Simulation summary

GaAlTe3 (space group Cc) was studied in r2SCAN+rVV10, where its elastic constant C46 equals -6.7 GPa.